Calculated properties

Crystal	Space group	System	Method	Binding energy of one added He atom [eV]	Volume that one added He atom takes up [Å³]	Change of the cell's net moment with one He atom added [μB]
Sc2C	R-3m	interstitial He	r²SCAN	-1.48	5.3	-0.14
HfTa<sub>2</sub>ZnC<sub>2</sub>	P6<sub>3</sub>/mmc	He interstitial defect	r²SCAN	-1.77	6.5	0.00